- TiRb2F5 (Immm, #71): HSE06 theoretical E_g (direct) 3.31 eV
- Ti2RhSr3O9 (P-3m1, #164): r2SCAN zz component of the Ti electric-field-gradient tensor in its principal axis system 0.01 ×10²¹ V/m²